First-principles data

O8 W3 Zn2 [R3m] by r²SCAN+U => shear modulus 63.6 GPa, Young's modulus 168 GPa
Ga1 Pt1 Ti6 [Pm-3] by DFT-r2SCAN => interband ε2 (0.5 eV) 75, interband ε2 (0.75 eV) 59, interband ε2 (1 eV) 51, interband ε2 (1.25 eV) 44, interband ε2 (1.5 eV) 45, interband ε2 (2 eV) 18
Au1 Lu1 Ni4 [F-43m], at the lattice parameters of HfNi<sub>4</sub>Au by DFT-r2SCAN => lowest optical phonon at the zone centre (negative if imaginary) 122.5 cm⁻¹
Cs1 Cu1 K2 O2 [Pnnm] by DFT-r2SCAN => electron density of states mass 0.89 m_e, effective density of conduction states at 300 K 2.1e+19 per cm³, distance to the next conduction band 1.05 eV, hole mass 12 m_e, hole density of states mass 17 m_e, effective density of valence states at 300 K 1.7e+21 per cm³
CsH2PO4 [P21] by DFT-r2SCAN => strongest infrared line 2622 cm-1, strongest infrared line's intensity 3111 km/mol, total infrared intensity 10737 km/mol, highest polar longitudinal frequency 3044 cm-1
InTaSe4 [C2/m] by r²SCAN+rVV10 => permittivity at 633 nm (ε1) 6.9, permittivity at 633 nm (ε2) 15
B1 C1 Cr4 [I422], +1.6% biaxial strain parallel to (001) by DFT-r2SCAN => density of states within about 0.2 eV of the Fermi level 0.788 states/eV per atom, energy relative to the unstrained cell 8.109 meV/atom, mean in-plane stress, positive in tension 8.886 GPa
Ga4As3Sb [I-42m] by DFT-HSE06 => formation energy -0.39 eV/atom
monoclinic BaBiO3 [C2/m], +1% biaxial strain in the (001) plane by DFT-HSE06 => calculated smallest direct gap 1.780 eV
O3 Ti2 [Cm] by r²SCAN+U => formation energy -3.11 eV/atom; vs measured: O3 Ti2 (R-3c): formation enthalpy -1520.8 kJ/mol (298 K)
Nb<sub>2</sub>B<sub>3</sub>(010) [Cmcm]/MgF<sub>2</sub>(100) [P4<sub>2</sub>/mnm], coincidence cell 2 by r²SCAN+rVV10 with HSE06 band edges (remark: this method failed a lab check: a barrier's change between two metals on one substrate) => electron barrier 2.30 eV, hole barrier 7.34 eV
CsBa2NpO5 [Immm] by r²SCAN+U => mean Bader charge (Cs) 0.83 e, mean Bader charge (Ba) 1.54 e, mean Bader charge (Np) 2.62 e, mean Bader charge (O) -1.30 e
Al2 Fe1 Mn1 [I4/mmm], (0 0 1) slab, terminated by a half layer of Al, with MnFe beneath by DFT-r2SCAN => moment within spheres of topmost atoms (Fe) 2.51 μB, moment within spheres of topmost atoms (Mn) 3.52 μB
V5MnRu2 [I4/mmm] by DFT-r2SCAN => elastic constant (C11) 271 GPa, elastic constant (C12) 99.9 GPa, elastic constant (C13) 52.9 GPa, elastic constant (C33) 358 GPa, elastic constant (C44) 78.0 GPa, elastic constant (C66) 135 GPa
Mo1 V2 Zn1 [P4/nmm] by MACE-MPA-0 (machine-learned potential) => formation energy -0.03 eV/atom
Cu1 Ga4 Rh1 Y2 [Amm2] by DFT-r2SCAN => absorption of a small sphere in water (400 to 700 nm) 15 μm²/μm³, absorption of a small sphere in water (700 to 1350 nm) 5.3 μm²/μm³
I3 La4 Si4 [C2/m] by r²SCAN+rVV10 => plasma frequency 1.58 eV, rms Fermi velocity 3.31 ×10⁵ m/s, resistivity times mean free path 79.3 ×10⁻¹⁶ Ω m², lowest plasma frequency 0.33 eV, highest plasma frequency 2.48 eV, resistivity times mean free path along best axis 37.2 ×10⁻¹⁶ Ω m²
Au4 Ba2 Ga1 Sn3 [P-4m2] by DFT-r2SCAN => density 9.67 g/cm³
K3 Mo1 O5 [I4/m] by DD-r²SCANH with spin-orbit coupling => excess of the least direct gap over the band gap by DD-r2SCANH 0.00 eV
Ce1 Mn3 O12 Ra4 [R-3m] by r²SCAN+U => largest spin moment within a sphere 2.59 μB
As1 C2 V4 [Pnma] by DFT-r2SCAN => field gradient Vzz (As) -4.73 ×10²¹ V/m², field gradient's asymmetry (As) 0.74, quadrupole coupling size (As) 35.6 MHz, highest NQR line (As) 19.3 MHz
Sr3Sc2O6 [I4/mmm], Sr on Sc's site by r²SCAN with HSE06 band edges => transition level above valence band (+1/0) 0.65 eV, transition level below conduction band (+1/0) 3.40 eV, transition level above valence band (0/-1) 0.84 eV, transition level below conduction band (0/-1) 3.21 eV
Bi3 Ca2 Y2 [R-3m] by r²SCAN+rVV10 => net magnetic moment 0.14 μB/atom
Tl(0001) on a Ca-terminated CaZrO<sub>3</sub>(010) (orthorhombic perovskite type) substrate by r²SCAN+rVV10 => spacing 2.77 Å
NaAgPuS3 [P21/m] by DFT-r2SCAN => hole mass (at 7° from [101]) 0.76 m_e, hole mass (along b) 1.2 m_e, hole mass (at 21° from a) 7.0 m_e
V3W2O12 [Pbcn] by DFT-HSE06 => sizes of the largest moments within atomic spheres (V) 0.69 μB, sizes of the largest moments within atomic spheres (W) 0.20 μB
Ca2Cu4Si3P [P4mm] by DFT-r2SCAN => formation energy -0.52 eV/atom
SrZr<sub>0.5</sub>Hf<sub>0.5</sub>O<sub>3</sub>/BaSnO<sub>3</sub> heterojunction, (001) orientation, at the in-plane lattice constant of BaSnO<sub>3</sub> by a dielectric-dependent hybrid with spin–orbit coupling (remark: this method failed a lab check: barrier for electrons) => electron barrier from the first layer into the second -3.118 eV
Cu1 Rh1 Sc1 Zn1 [I-4m2] by DFT-r2SCAN => elastic constant (C11) 170 GPa, elastic constant (C12) 119 GPa, elastic constant (C13) 124 GPa, elastic constant (C33) 175 GPa, elastic constant (C44) 69.3 GPa, elastic constant (C66) 86.6 GPa
Ba2 Bi1 O6 Tl1 [C2/m] by DFT-HSE06 => calculated band gap 0.54 eV
Mn2 O24 P6 Ti1 V3 [R3], (10-11) slab, O-terminated, with PO, MnO (out of MnO<sub>2</sub>) and O beneath by DFT-r2SCAN => work function 6.98 eV
Co2Ni5Pt [Immm] by DFT-r2SCAN => formation energy 0.04 eV/atom